Computed values

[r2SCAN with hybrid band edges] amorphous Y0.6Nb0.4O1.16N0.5 on GaN (remark: a learned potential made the glass): hole barrier = 0.026 eV
[r²SCAN] KNiIO6 (P312): highest polar longitudinal frequency = 721 cm-1